Calculated properties

r2SCAN+rVV10 gives BaPo [Fm-3m] a bulk modulus of 29 GPa.